Simulation summary

[r2SCAN] Mg3PoO6 in R-3: energy spacing of the two uppermost valence bands = 0.07 eV
[r²SCAN+rVV10] C10H10N4O6Zn in No. 14: energy spacing of the two uppermost valence bands = 0.00 eV
[r²SCAN+rVV10] Rb2NaZn2H5C4O14 in No. 14: energy spacing of the two uppermost valence bands = 0.00 eV
[r²SCAN+rVV10] SrAg2SnBr6 in No. 148: energy spacing of the two uppermost valence bands = 0.42 eV
[r²SCAN+rVV10] SrAgScTe3 in No. 11: energy spacing of the two uppermost valence bands = 0.09 eV
[r²SCAN+rVV10] LaOI in No. 129: energy spacing of the two uppermost valence bands = 0.00 eV
[r2SCAN] Cu6NbVSe8 in No. 111: energy spacing of the two uppermost valence bands = 0.00 eV
[r2SCAN] Na2Pd3S4 in No. 70: energy spacing of the two uppermost valence bands = 0.00 eV